PET-OMat-S (machine-learned potential) predicts that InGaAs2 [P3m1] has a unit cell volume of 107.1 Å³ and a number of atoms in the cell of 4.

r2SCAN predicts that Rb₂HfCl₄Br₂ [No. 87] has a unit cell volume (18 atoms) of 566.4 Å³ and a volume per atom of 31.47 Å³.